DFT results

Sc₂RuPt₃Si₄ [P4̄m2] was studied in r²SCAN, where its electric field gradient (EFG) V_zz at scandium nuclei equals 1.46 ×10²¹ V/m², its Sc quadrupolar asymmetry parameter η_Q equals 0.47, its Sc quadrupolar coupling magnitude equals 7.77 MHz, its highest-frequency Sc NQR line equals 1.63 MHz and its Ru quadrupolar asymmetry parameter η_Q equals 0.00.

Within r2SCAN+rVV10, TlCuSbSe₃ [P2₁/m] is found to have an electric field gradient (EFG) V_zz at antimony nuclei of 0.76 ×10²¹ V/m², a Sb quadrupolar asymmetry parameter η_Q of 0.53, a Sb quadrupolar coupling magnitude of 9.98 MHz and a highest-frequency Sb NQR line of 2.85 MHz.

Within r²SCAN, Zr₄Re₂N [Fd3̄m] is found to have an electric field gradient (EFG) V_zz at rhenium nuclei of -12.8 ×10²¹ V/m², a Re quadrupolar asymmetry parameter η_Q of 0.00, a Re quadrupolar coupling magnitude of 599 MHz, a highest-frequency Re NQR line of 180 MHz, an electric field gradient (EFG) V_zz at nitrogen nuclei of 0.57 ×10²¹ V/m² and a N quadrupolar asymmetry parameter η_Q of 0.00.

Within r²SCAN, Ba8MgAu2 [C2/m] is found to have an electric field gradient (EFG) V_zz at magnesium nuclei of -0.90 ×10²¹ V/m², a Mg quadrupolar asymmetry parameter η_Q of 0.50, a Mg quadrupolar coupling magnitude of 4.35 MHz and a highest-frequency Mg NQR line of 1.25 MHz.

Ba₅In₂P₆ [Pbam] was studied in r2SCAN+rVV10, where its electric field gradient (EFG) V_zz at indium nuclei equals 15.0 ×10²¹ V/m², its In quadrupolar asymmetry parameter η_Q equals 0.01, its In quadrupolar coupling magnitude equals 280 MHz and its highest-frequency In NQR line equals 46.7 MHz.

Within r²SCAN, HgPtO₂ [R3̄m] is found to have an electric field gradient (EFG) V_zz at oxygen nuclei of -7.34 ×10²¹ V/m², an O quadrupolar asymmetry parameter η_Q of 0.00, an O quadrupolar coupling magnitude of 4.54 MHz and a highest-frequency O NQR line of 1.36 MHz.

Within r2SCAN+rVV10, NaAg₂TcCl₈ [P2/m] is found to have an electric field gradient (EFG) V_zz at sodium nuclei of 0.49 ×10²¹ V/m², a Na quadrupolar asymmetry parameter η_Q of 0.06, a Na quadrupolar coupling magnitude of 1.23 MHz, a highest-frequency Na NQR line of 0.616 MHz, an electric field gradient (EFG) V_zz at silver nuclei of -2.45 ×10²¹ V/m² and an Ag quadrupolar asymmetry parameter η_Q of 0.08.

K7O2Cl3 [I4/mmm] was studied in r2SCAN+rVV10, where its electric field gradient (EFG) V_zz at oxygen nuclei equals 0.72 ×10²¹ V/m², its O quadrupolar asymmetry parameter η_Q equals 0.00, its O quadrupolar coupling magnitude equals 0.449 MHz and its highest-frequency O NQR line equals 0.135 MHz.

Mg3Ga [P63/mmc] was studied in r²SCAN, where its electric field gradient (EFG) V_zz at magnesium nuclei equals -0.31 ×10²¹ V/m², its Mg quadrupolar asymmetry parameter η_Q equals 0.21, its Mg quadrupolar coupling magnitude equals 1.51 MHz, its highest-frequency Mg NQR line equals 0.449 MHz, its electric field gradient (EFG) V_zz at gallium nuclei equals -0.12 ×10²¹ V/m² and its Ga quadrupolar asymmetry parameter η_Q equals 0.00.

CsAgYBr₅ [C2/c] was studied in r2SCAN+rVV10, where its electric field gradient (EFG) V_zz at cesium nuclei equals 5.45 ×10²¹ V/m², its Cs quadrupolar asymmetry parameter η_Q equals 0.99, its Cs quadrupolar coupling magnitude equals 0.452 MHz, its highest-frequency Cs NQR line equals 0.087 MHz, its electric field gradient (EFG) V_zz at silver nuclei equals -3.72 ×10²¹ V/m² and its Ag quadrupolar asymmetry parameter η_Q equals 0.70.

Within r²SCAN, YIrPdSi₂ [I4̄m2] is found to have an electric field gradient (EFG) V_zz at yttrium nuclei of -1.49 ×10²¹ V/m², an Y quadrupolar asymmetry parameter η_Q of 0.00, an electric field gradient (EFG) V_zz at palladium nuclei of 1.94 ×10²¹ V/m², a Pd quadrupolar asymmetry parameter η_Q of 0.00, a Pd quadrupolar coupling magnitude of 30.9 MHz and a highest-frequency Pd NQR line of 9.28 MHz.

Nb₃Ni₂₀B₆ [Fm3̄m] was studied in r²SCAN, where its electric field gradient (EFG) V_zz at boron nuclei equals 0.25 ×10²¹ V/m², its B quadrupolar asymmetry parameter η_Q equals 0.00, its B quadrupolar coupling magnitude equals 0.242 MHz and its highest-frequency B NQR line equals 0.121 MHz.